Computed values

Calculations on body-centered cubic molybdenum with PET-OMAD-S (machine-learned potential) yield a unit cell volume (2 atoms) of 30.66 Å³.
Calculations on AgPbTeF (P4/nmm, No. 129) with SevenNet-l3i5 (machine-learned potential) yield a volume of the unit cell of 188.5 Å³ and a number of formula units Z of 2.
Calculations on RbIrPO$_{6}$ (P312, No. 149) with PBEsol (remark: doubtful) yield a unit cell volume of 130.8 Å³ and a number of atoms in the cell of 9.
With SevenNet-0 (machine-learned potential), we obtain for Ti4PtZn (C2/m) a cell volume V (Z = 2) of 194.6 Å³ and a volume per atom of 16.22 Å³.
Calculations on niobium nitride (NbN) (P-62m, No. 189) with PW91 yield a unit cell volume (Z = 3) of 69.70 Å³ and a volume per atom of 11.62 Å³.
With MACE-MPA-0 (machine-learned potential), we obtain for LaYTa2O8 (C2) a cell volume of 320.3 Å³ and a number of formula units Z of 2.
Calculations on Mg$_{2}$KInS$_{4}$ (I-42m, No. 121) with MACE-MPA-0 (machine-learned potential) yield a cell volume of 414.6 Å³, a number of atoms in the cell of 16 and a volume per atom of 25.91 Å³.
Calculations on Na$_{3}$MoO$_{3}$F$_{3}$ (R3, No. 146) with r2SCAN yield a unit cell volume (hexagonal axes, 30 atoms) of 393.6 Å³.
Calculations on SrGaPuO$_{5}$ (C2/c, No. 15) with r2SCAN yield a cell volume of 481.9 Å³ and a number of atoms in the cell of 32.
With SevenNet-l3i5 (machine-learned potential), we obtain for YSc$_{4}$Hf (Amm2, No. 38) a cell volume (12 atoms) of 303.3 Å³.
With SevenNet-0 (machine-learned potential), we obtain for Ba2Au4Zn3Ga (P-4m2) a cell volume V of 235.3 Å³ and a number of formula units Z of 1.
With r2SCAN, we obtain for Sr$_{4}$CaGe$_{3}$ (I4/mcm, No. 140) a unit cell volume of 1020 Å³ and a number of atoms in the cell of 32.